r2SCAN+rVV10 predicts that N1 S1 Sn1 (space group P2₁/c) has a number of 3p electrons per sulfur atom in filled states of 4.6 and a band center ε_3p − E_VBM of occupied S states of -2.93 eV.

r2SCAN meta-GGA predicts that ordered RuGa₀.₇₅Al₀.₂₅ (space group Pmmm) has a number of 3p electrons per aluminum atom in filled states of 1.9 and an occupied Al 3p band center relative to the Fermi level of -3.88 eV.